Computed values

Compound & Space group & Functional & Remark & Result \\
\hline
CrPaZrO$_6$ & #163 & r2SCAN+U & - & energy above hull 299 meV/atom; density 6.98 g/cm³; formation energy with spin-orbit coupling -3.196 eV/atom \\
Tb$_3$YS$_6$ & #148 & r2SCAN+rVV10 & 4f levels left out & energy above hull 55 meV/atom; density 4.90 g/cm³ \\
Cs$_2$Np$_2$(PO$_4$)F$_7$ & #14 & r2SCAN meta-GGA & - & energy above hull 0.0 meV/atom; cohesive energy 5.38 eV/atom; density 6.11 g/cm³; formation energy with spin-orbit coupling -3.444 eV/atom \\
ordered La$_2$Se$_{0.5}$S$_{2.5}$ & #71 & r2SCAN+rVV10 & - & energy above hull 107 meV/atom; cohesive energy 5.91 eV/atom; density 4.59 g/cm³ \\
MnPtS$_4$ & #12 & r2SCAN+rVV10 & - & energy above hull 28 meV/atom; cohesive energy 4.24 eV/atom; density 5.56 g/cm³; formation energy with spin-orbit coupling -0.596 eV/atom \\
Cs$_2$TlCd$_2$Br$_7$ & #139 & r2SCAN+rVV10 & - & energy above hull 43 meV/atom; cohesive energy 2.78 eV/atom; density 4.97 g/cm³; formation energy with spin-orbit coupling -1.345 eV/atom \\
Ba$_2$LuSbO$_6$ & #225 & r2SCAN meta-GGA & - & energy above hull 0.0 meV/atom; cohesive energy 5.75 eV/atom; density 7.57 g/cm³; formation energy with spin-orbit coupling -2.950 eV/atom \\
AgRuCl$_6$ & #148 & r2SCAN meta-GGA & - & energy above hull 0.0 meV/atom; cohesive energy 2.78 eV/atom; density 3.75 g/cm³ \\
BaAu2SiTe4 & I222 & r2SCAN+rVV10 & - & energy above hull 39 meV/atom; cohesive energy 3.67 eV/atom; density 6.85 g/cm³; formation energy with spin-orbit coupling -0.561 eV/atom \\
Rb3Hg2NiCl9 & P-3m1 & r2SCAN+U+rVV10 & - & energy above hull 45 meV/atom; density 4.31 g/cm³; formation energy with spin-orbit coupling -1.411 eV/atom \\
Ca$_3$Zn(SeO$_3$)$_4$ & #88 & r2SCAN meta-GGA & - & energy above hull 0.0 meV/atom; cohesive energy 4.43 eV/atom; density 3.56 g/cm³ \\
NiCr$_3$(SO$_4$)$_6$ & #146 & r2SCAN+U & - & energy above hull 17 meV/atom; density 3.12 g/cm³ \\
RbPt(SO4)2 & P-1 & r2SCAN meta-GGA & - & energy above hull 7 meV/atom; cohesive energy 4.26 eV/atom; density 4.41 g/cm³; formation energy with spin-orbit coupling -1.345 eV/atom \\
Ba2CaS3 & P-3m1 & r2SCAN+rVV10 & - & energy above hull 46 meV/atom; cohesive energy 5.06 eV/atom; density 3.90 g/cm³ \\
RbCuCdS$_2$ & #67 & r2SCAN+rVV10 & - & energy above hull 15 meV/atom; cohesive energy 3.34 eV/atom; density 4.38 g/cm³ \\
LuIrZn4 & F-43m & r2SCAN meta-GGA & - & energy above hull 0.0 meV/atom; cohesive energy 3.40 eV/atom; density 11.77 g/cm³; formation energy with spin-orbit coupling -0.508 eV/atom \\